First-principles data

Compound & Space group & Functional & Permittivity at 633 nm (ε1) & Permittivity at 633 nm (ε2) \\
\hline
Ni$_2$Al$_2$Si & Pmmn & r2SCAN & 1.1 & 7.0 \\
ordered NbCuGe$_{0.5}$Si$_{0.5}$ & P4mm & r2SCAN & 4.6 & 23 \\
MgPt$_7$Sn$_2$P$_2$ & I4/mmm & r2SCAN & -3.1 & 27 \\
Sc$_2$Pd$_8$Te & P4/mmm & r2SCAN & 6.2 & 30 \\
LaYGe & I4/mmm & r2SCAN & 2.0 & 19 \\
HfRhAl & Pnma & r2SCAN & 1.3 & 21 \\
NiIn3 & Cmcm & r2SCAN & -13 & 31 \\
Sc$_3$Ru$_2$Zn & P$\bar{3}$m1 & r2SCAN & 0.18 & 15 \\
Zr2RuIr3Si4 & P-4m2 & r2SCAN & 11 & 14 \\
LaRh$_{12}$B$_6$ & R$\bar{3}$m & r2SCAN & -1.9 & 25 \\
Ba2MgAl2 & C2/m & r2SCAN & 0.76 & 17 \\
Ti$_4$SnC$_2$ & R$\bar{3}$m & r2SCAN & 1.7 & 14 \\
CaPd$_6$In & P$\bar{6}$m2 & r2SCAN & -7.5 & 20 \\
ordered Ba$_{0.25}$Sr$_{0.75}$Cu & P3m1 & r2SCAN+rVV10 & -9.9 & 7.4 \\
InHF & C2/m & r2SCAN+rVV10 & 2.5 & 4.2 \\
MgRu$_6$As$_4$ & P$\bar{6}$m2 & r2SCAN & 0.44 & 22 \\